Calculated properties

| compound | symmetry | functional | result |
|---|---|---|---|
| WFeRu2 | P4/mmm | r²SCAN | Vzz(Fe) 3.99 ×10²¹ V/m²; electric field gradient asymmetry η at the iron nucleus 0.00; Vzz(Ru) 5.26 ×10²¹ V/m²; electric field gradient asymmetry η at the ruthenium nucleus 0.42; modulus of the ruthenium nuclear quadrupole coupling e²Qq/h 58.6 MHz; highest-frequency Ru NQR line 17.0 MHz |
| Mg2Al3TiS8 | R-3m | r²SCAN | Vzz(Mg) 0.189 ×10²¹ V/m²; electric field gradient asymmetry η at the magnesium nucleus 0.20; modulus of the magnesium nuclear quadrupole coupling e²Qq/h 0.908 MHz; highest-frequency Mg NQR line 0.270 MHz; Vzz(Al) -0.44 ×10²¹ V/m²; electric field gradient asymmetry η at the aluminum nucleus 0.84 |
| C12H18Dy2N2NiO20 | P-1 | r²SCAN+U+rVV10 | Vzz(N) -8.08 ×10²¹ V/m²; electric field gradient asymmetry η at the nitrogen nucleus 0.40; modulus of the nitrogen nuclear quadrupole coupling e²Qq/h 3.99 MHz; highest-frequency N NQR line 3.39 MHz; Vzz(Ni) -4.64 ×10²¹ V/m²; electric field gradient asymmetry η at the nickel nucleus 0.54 |
| La6RhIr2Au | R3 | r²SCAN | Vzz(Rh) -1.99 ×10²¹ V/m²; electric field gradient asymmetry η at the rhodium nucleus 0.00 |
| TaCo4Au | F-43m | r²SCAN | Vzz(Ta) 0.00 ×10²¹ V/m²; Vzz(Co) -4.10 ×10²¹ V/m²; electric field gradient asymmetry η at the cobalt nucleus 0.00; modulus of the cobalt nuclear quadrupole coupling e²Qq/h 41.6 MHz; highest-frequency Co NQR line 8.91 MHz; Vzz(Au) 0.00 ×10²¹ V/m² |
| LaRh2SbP | P4/nmm | r²SCAN | Vzz(La) -3.98 ×10²¹ V/m²; electric field gradient asymmetry η at the lanthanum nucleus 0.00; modulus of the lanthanum nuclear quadrupole coupling e²Qq/h 19.8 MHz; highest-frequency La NQR line 4.25 MHz; Vzz(Sb) -0.63 ×10²¹ V/m²; electric field gradient asymmetry η at the antimony nucleus 0.00 |
| YS2Cl2 | P-1 | r²SCAN+rVV10 | Vzz(Y) 3.01 ×10²¹ V/m²; electric field gradient asymmetry η at the yttrium nucleus 0.84 |
| RbCaBrCl2 | P4mm | r²SCAN+rVV10 | Vzz(Cl) 2.95 ×10²¹ V/m²; electric field gradient asymmetry η at the chlorine nucleus 0.15; modulus of the chlorine nuclear quadrupole coupling e²Qq/h 5.82 MHz; highest-frequency Cl NQR line 2.92 MHz |
| MgPdAs | P4/nmm | r²SCAN | Vzz(Mg) -1.03 ×10²¹ V/m²; electric field gradient asymmetry η at the magnesium nucleus 0.00; modulus of the magnesium nuclear quadrupole coupling e²Qq/h 4.97 MHz; highest-frequency Mg NQR line 1.49 MHz; Vzz(As) -7.51 ×10²¹ V/m²; electric field gradient asymmetry η at the arsenic nucleus 0.00 |
| Ba4AuBi2 | R-3m | r²SCAN+rVV10 | Vzz(Bi) 0.59 ×10²¹ V/m²; electric field gradient asymmetry η at the bismuth nucleus 0.00; modulus of the bismuth nuclear quadrupole coupling e²Qq/h 5.99 MHz; highest-frequency Bi NQR line 0.999 MHz |
| Zr2CoPdCu2In2 | P-4m2 | r²SCAN | Vzz(Zr) 0.37 ×10²¹ V/m²; electric field gradient asymmetry η at the zirconium nucleus 0.91; modulus of the zirconium nuclear quadrupole coupling e²Qq/h 1.58 MHz; highest-frequency Zr NQR line 0.424 MHz; Vzz(Co) 0.27 ×10²¹ V/m²; electric field gradient asymmetry η at the cobalt nucleus 0.49 |
| C12H12Cl4N2O2U | P-1 | r²SCAN+rVV10 | Vzz(N) 1.65 ×10²¹ V/m²; electric field gradient asymmetry η at the nitrogen nucleus 0.82; modulus of the nitrogen nuclear quadrupole coupling e²Qq/h 0.814 MHz; highest-frequency N NQR line 0.777 MHz; Vzz(U) 74.9 ×10²¹ V/m²; electric field gradient asymmetry η at the uranium nucleus 0.09 |